Computed values

Ba2ZrSnO6 in Fm-3m by r²SCAN => bulk modulus B 163 GPa
C₇H₉N in C2/c, #15 by HSE06+D3 => lattice parameter b 6.209 Å, mass density 1.170 g/cm^3, nearest-neighbor distance averaged over all atoms 1.139 Å, conventional-cell β 129.4 degrees, minimum first-shell coordination distance d_min of N 1.330 Å, maximum first-shell N–neighbour separation r_max 1.330 Å
CdHg₄Se₃Te₂ in Imm2, #44, under biaxial strain of -0.8% in the (001) plane by PBEsol => lowest optical-branch frequency at the BZ center (negative for an imaginary mode) 15.70 cm^-1
tin monosulfide (SnS) in Cmc2₁, #36 by r²SCAN and r²SCAN+rVV10 => εs 28.8 [experiment: SnS (orthorhombic, distorted NaCl, Pnma): static permittivity = 32]
Nb₄Ni₅Sn₅ in I4̄, #82 by r²SCAN => shear modulus 71.3 GPa, Young's modulus 182 GPa, Poisson ratio 0.28, mass density 8.02 g/cm^3, incompressibility K 138 GPa, universal elastic anisotropy (AU) 0.01
Ba4IrSe6 in R-3c by MACE-MPA-0 (machine-learned potential) => atomic volume 31.8 Å3/atom
Co2PdSi2 in P4/mbm, (100) surface, 13.2 Å film by PBEsol => electronic DOS in a window of about ±0.2 eV centered on the Fermi energy 0.668 states/eV per atom
Zr in P63/mmc, (10-10) surface, ending in Zr over 2 Zr by r²SCAN => displacement of surface zirconium atoms away from the middle of the slab -0.06 Å
Co₁₂Ni₁₇ in I4̄3m, #217 by r²SCAN => formation energy from the elements 0.06 eV atom⁻¹
interface between AuGa₂ and InAlAs₂ (110) by r²SCAN => interfacial energy per unit area (γ_int) 0.679 J/m²
SrAs₂O₆ in P6₃/mcm, #193, temperature: 600 K by r²SCAN => upper cut-off frequency enclosing 50% of the integrated spectral thermal conductivity κ(ω) 90 cm^-1, upper cut-off frequency enclosing 90% of the integrated spectral thermal conductivity κ(ω) 351 cm^-1
Ba₂Mg₆Zn in C2/m, #12 by r²SCAN => shear modulus 11.7 GPa, Young's modulus 30.6 GPa, Poisson ratio 0.30, mass density 3.03 g/cm^3, incompressibility K 25.8 GPa, universal elastic anisotropy (AU) 0.73